Within r2SCAN+rVV10 shifted to the HSE06 gap, YBr4 (space group C2/m) is found to have an onset of direct absorption at 1 per μm of 3.37 eV, a computed onset above band gap of 0.03 eV, an onset of direct absorption at 10 per μm of 4.81 eV, a direct absorption at 589 nm of 0.00 per μm and an efficiency of an ideal solar cell 0.5 μm thick by direct absorption of 1.1 %.
CrRuIr6 (space group P4/mmm) was studied in DFT (r2SCAN), where its field gradient Vzz (Cr) equals -1.05 ×10²¹ V/m², its field gradient's asymmetry (Cr) equals 0.00, its quadrupole coupling size (Cr) equals 3.82 MHz, its highest NQR line (Cr) equals 1.91 MHz, its field gradient Vzz (Ru) equals 1.72 ×10²¹ V/m² and its field gradient's asymmetry (Ru) equals 0.00.